compound, space group, functional, net magnetization [μB per atom]
CeNaKTeO6, No. 146, r2SCAN+rVV10, 0.00
Al2Rb2Sb2O7, No. 164, DFT (r2SCAN), 0.00